Computed values

monoclinic C₈H₁₄ClNO (space group P2₁, #4) / r²SCAN+rVV10 / hole effective mass at 2° from the a axis: 2.1 mₑ / effective mass of holes in the b direction: 2.2 mₑ